HgTe (F-43m): theory against experiment

### Entropy at 300 K
| source | value | notes |
|---|---|---|
| DFT (PBEsol) | 106.4 J/(K mol HgTe) | calculated |
| r2SCAN meta-GGA | 108.8 J/(K mol HgTe) | calculated |
| experiment | 106.7 J/(mol K) | standard entropy, 298 K |
| experiment | 25.5 cal/(mol K) | standard entropy, 298 K |
| experiment | 27 cal/(mol K) | standard entropy, 298 K |

### Density
| source | value | notes |
|---|---|---|
| r2SCANh | 7.75 g/cm³ | calculated |
| DFT (PBEsol) | 7.876 g/cm³ | calculated |
| HSE06+D3 | 8.14 g/cm³ | calculated |
| DFT-LDA | 8.18 g/cm³ | calculated |
| r2SCAN+rVV10 | 7.84 g/cm³ | calculated |
| r2SCAN meta-GGA | 7.671 g/cm³ | calculated |
| DFT (PBE) | 7.392 g/cm³ | calculated |
| experiment | 8.07 g/cm³ | coloradoite, natural mineral |

### Heat capacity at 300 K
| source | value | notes |
|---|---|---|
| DFT (PBEsol) | 49.14 J/(K mol HgTe) | calculated |
| r2SCAN meta-GGA | 49.28 J/(K mol HgTe) | calculated |
| experiment | 53.8 J/(mol K) | heat capacity, 300 K |
| experiment | 54.8 J/(mol K) | heat capacity, coloradoite, 298 K |
| experiment | 13.097 cal/(mol K) | heat capacity, 298 K |
| experiment | 54.81 J/(mol K) | heat capacity, zinc blende, 300 K |